DFT results

HSE06 + SOC predicts that n-type conduction in Bi2Pd2HfMg (No. 122) has a peak τ-scaled power factor σS²/τ at 600 K under the constraint abs(S) ≥ 100 μV K⁻¹ of 27 ×10¹⁰ W/(m K² s).

r2SCAN meta-GGA predicts that Zr4N (No. 64) has an imaginary part of the dielectric constant due to interband transitions at 3 eV of 12 and an imaginary part of the dielectric constant due to interband transitions at 5 eV of 7.4.

r2SCAN+rVV10 predicts that P63/mmc Dy(0001) on Pnma SnS(100) has a shortest interatomic distance across the interface of 2.57 Å and a dipole-induced potential shift at the interface of -0.59 eV.

r2SCAN meta-GGA predicts that Sc6As2TeS3 (No. 12) has a Sc 3d partial density of states at the Fermi level per eV per Sc atom of 0.68, an As 4s partial density of states at the Fermi level per eV per As atom of 0.003, an As 4p partial density of states at the Fermi level per eV per As atom of 0.067, a Te 5s partial density of states at the Fermi level per eV per Te atom of 0.003, a Te 5p partial density of states at the Fermi level per eV per Te atom of 0.070 and a S 3p partial density of states at the Fermi level per eV per S atom of 0.040.

r2SCAN meta-GGA predicts that CoVTi2 (No. 123) has an ωp of 2.25 eV, a root mean square (RMS) electron velocity on the Fermi surface of 1.93 ×10⁵ m/s, a figure of merit ρ0λ of 23.4 ×10⁻¹⁶ Ω m², a minimum plasma frequency of 1.92 eV, a Drude plasma energy (maximum over directions) of 2.40 eV and a ρλ along the most favorable axis of 19.9 ×10⁻¹⁶ Ω m².

r2SCAN+U+rVV10 gives manganese(II) fluorosulfate (MnS2O6F2) (No. 147) a slope of Eg versus pressure of -44.0 meV/GPa, a theoretical band-gap deformation potential dE_g/d ln V of 0.89 eV, a theoretical rate of change of the minimum vertical gap with the natural logarithm of volume of 0.82 eV, a volume scaling exponent of the magnetic moment of 0.00 and an incompressibility K of 20.2 GPa.

r2SCAN+rVV10 gives CuHfGeAs (No. 129) a mean atomic volume of 16 Å^3/atom.

r2SCAN+rVV10 gives the hexagonal WC (10-10)/tetragonal Bi2O2Se (103) interface a shortest interatomic distance across the interface of 1.40 Å.

r2SCAN meta-GGA predicts that Co3Si4 (C2/m) has a Co 3d partial density of states at the Fermi level per eV per Co atom of 0.95 and a Si 3p partial density of states at the Fermi level per eV per Si atom of 0.25.

r2SCAN with HSE06 band edges predicts that a missing Ba atom (V_Ba) in SrBaO2 (No. 166) has a trap level Et − Ev (-/2-) of 0.97 eV and a trap depth Ec − Et (-/2-) of 3.03 eV.

r2SCAN meta-GGA predicts that Sc4ZrN2 (P63/mmc) has a net magnetization of 0.0 Bohr magnetons per atom.

optB88-vdW predicts that Ag2BaBr8 (No. 97) has a minimum optical phonon frequency ω_min at the Γ point (imaginary modes negative) of 25.08 cm⁻¹.

r2SCAN and r2SCAN+rVV10 predicts that InBaAsO (No. 26) has an ε_inf of 6.28, an ionic permittivity of 4.81, a refractive index of 2.51, a birefringence of 0.498, a sub-bandgap reflectance of 0.184 and an optical polarizability of 16.9 Å³ per formula unit.

DFT (PBEsol) predicts that CdZn3Be2S4Te2 (No. 1) has an electron effective mass m* of 0.18 mₑ.

r2SCAN meta-GGA gives Sc3IrGa2AlGe2 (Amm2) an average Sc Bader charge of 1.54 e, an average Ir Bader charge of -2.71 e, an average Ga Bader charge of 0.03 e, an average Al Bader charge of 1.73 e and an average Ge Bader charge of -1.85 e.

r2SCAN+rVV10 with HSE06 band edges gives the cubic IrAs3 (100)/tetragonal Cu2ZnGeTe4 (001) heterojunction a barrier height for electrons going from Cu2ZnGeTe4 to IrAs3 of 0.96 eV.